{"compound": "Mg4ZrN4", "space_group": "P-1", "system": "Zr vacancy", "method": "HSE", "remark": "further charges may be stable", "(0/3-) transition level above the valence band [eV]": 2.10, "(0/3-) transition level below the conduction band [eV]": 0.31, "(3-/4-) transition level above the valence band [eV]": 2.28, "(3-/4-) transition level below the conduction band [eV]": 0.13}
{"compound": "GaSi2HS", "space_group": "R3m", "method": "r2SCAN+rVV10 shifted to the HSE06 gap", "calculated energy difference ΔE (absorption onset minus band gap) [eV]": 0.75, "threshold energy for direct absorption of 10 per micrometer [eV]": 3.82, "α_dir(589 nm) [per μm]": 0.084, "ideal solar cell efficiency for a 0.5 μm thick absorber with direct absorption only [%]": 8.5}
{"compound": "(110) chalcopyrite silver aluminum disulfide surface", "system": "S termination above AgAl, from the bulk band edges", "method": "HSE", "surface electron affinity [eV]": 3.73}
{"compound": "palladium germanide Pd25Ge9", "space_group": "#147", "method": "r²SCAN", "ρλ along the worst axis [×10⁻¹⁶ Ω m²]": 29.3}
{"compound": "Mn-Co-Ga compound MnCo5Ga6", "space_group": "#71", "system": "(001) slab, 12.0 Å film", "method": "PBEsol+DMFT", "highest long-lived on-site d-electron moment in the paramagnetic (PM) phase [Bohr magnetons]": 3.023, "max. d-shell μ_inst [Bohr magnetons]": 3.272}
{"compound": "Ti-Nb-Al compound TiNb2Al2", "space_group": "#127", "method": "r²SCAN", "remark": "metallic, and in good metals electrons carry most of the heat", "bulk-to-shear modulus ratio": 1.47, "longitudinal elastic wave velocity (vl) [km/s]": 7.15, "shear sound velocity [km/s]": 4.27, "average sound speed v_avg [km/s]": 4.73, "Debye temperature θD [K]": 548, "minimum lattice thermal conductivity [W m⁻¹ K⁻¹]": 1.3}
{"compound": "ScGa3Al2", "space_group": "Cmmm", "method": "r²SCAN", "ρλ along the worst axis [×10⁻¹⁶ Ω m²]": 16.0}
{"compound": "strontium zinc germanide SrZnGe3", "space_group": "#107", "method": "r²SCAN", "EFG Vzz (Sr) [×10²¹ V/m²]": -1.29, "asymmetry parameter η of the Sr EFG tensor": 0.00, "absolute value of eQV_zz/h at the strontium nucleus [MHz]": 9.51, "highest zero-field quadrupole resonance frequency of the Sr nuclei [MHz]": 1.58, "EFG Vzz (Zn) [×10²¹ V/m²]": -1.36, "asymmetry parameter η of the Zn EFG tensor": 0.00}
{"compound": "Hf4WZn3", "space_group": "P4/mmm", "method": "r²SCAN", "unscreened Drude plasma energy [eV]": 3.37, "minimum Drude plasma frequency over polarization directions [eV]": 2.09, "lowest bulk plasmon energy [eV]": 16.88, "solar absorptance at zero transmittance [%]": 46, "light transmittance τv of a 10 nm layer [%]": 23, "width of the hyperbolic region [eV]": 0.00}
{"compound": "CuAl2-type iron distannide", "method": "r²SCAN", "width of the photon-energy interval showing hyperbolic behaviour [eV]": 0.00, "chroma": 3, "L*": 83.8, "a*": 1, "color coordinate b*": -3, "minimum principal-axis plasma energy ħω_p,min [eV]": 2.57}
{"compound": "francium rubidium cadmium antimonide Fr2Rb2CdSb2", "space_group": "#166", "method": "r2SCAN+rVV10", "distance to the convex hull [meV atom⁻¹]": 10, "mass density [g/cm³]": 4.36, "ΔEf with SOC [eV/atom]": -0.516}
{"compound": "HgBe3S3Se", "space_group": "R3m", "system": "+1% uniaxial strain along [11-20]", "method": "GGA-PBEsol", "remark": "without LO-TO splitting", "highest optical phonon frequency at Γ [cm-1]": 637}